First-principles data

1. C-type yttrium sesquioxide (Y2O3): r2SCAN, quasi-harmonic to first order, at constant pressure, with the electrons' part, if any heat capacity at constant pressure at 300 K (r2SCAN) 102.0 J/(mol K); vs observed: heat capacity = 103 J/(mol K)
2. rhombohedral scandium nickel germanide (ScNi6Ge4) [R-3m]: r2SCAN, quasi-harmonic to first order, at constant pressure, with the electrons' part, if any heat capacity at constant pressure at 300 K (r2SCAN) 273 J/(mol K)
3. orthorhombic cesium vanadium telluride (Cs3VTe4) [Pnma]: r2SCAN+rVV10, quasi-harmonic to first order, at constant pressure, with the electrons' part, if any heat capacity at constant pressure at 300 K (r2SCAN) 200.8 J/(mol K)
4. tetragonal sodium azide (NaN3) [I4/mcm]: r2SCAN, quasi-harmonic to first order, at constant pressure, with the electrons' part, if any heat capacity at constant pressure at 300 K (r2SCAN) 77.6 J/(mol K); vs observed: NaN3 (R-3m): heat capacity = 80 J/(mol K) (298 K)
5. rhombohedral IGZO (ZnInGaO4) [R3m]: r2SCAN, quasi-harmonic to first order, at constant pressure, with the electrons' part, if any heat capacity at constant pressure at 300 K (r2SCAN) 137.2 J/(mol K)
6. ZrTi2N [Cmmm]: r2SCAN, quasi-harmonic to first order, at constant pressure, with the electrons' part, if any heat capacity at constant pressure at 300 K (r2SCAN) 84.0 J/(mol K)
7. trigonal ZnGeTeO6 [P312]: r2SCAN, quasi-harmonic to first order, at constant pressure, with the electrons' part, if any heat capacity at constant pressure at 300 K (r2SCAN) 162.9 J/(mol K)
8. orthorhombic perovskite scandium orthoaluminate (ScAlO3): r2SCAN, quasi-harmonic to first order, at constant pressure, with the electrons' part, if any heat capacity at constant pressure at 300 K (r2SCAN) 88.5 J/(mol K)